Calculated properties

DFT-r2SCAN gives Sn<sub>3</sub>O<sub>4</sub> [Pbam] a conventional cell volume (14 atoms) of 229.3 Å³.